Calculated properties

GGA-PBEsol predicts that RuIrNiAl<sub>3</sub> (P4mm) has an E<sub>f</sub> of -0.79 eV per atom.

HSEsol predicts that chalcopyrite AgInSe2 (I-42d) has an E<sub>f</sub> of -0.53 eV per atom. When AgInSe2 (I-42d) is measured, the formation enthalpy is -241.8 kJ/mol.

r²SCAN gives TiAlN (I-4m2) an E<sub>f</sub> of -0.86 eV per atom.

PET-OMAD-S+D3(BJ) (machine-learned potential) predicts that YSc2GaN4 (Cmmm) has an E<sub>f</sub> of -1.62 eV per atom.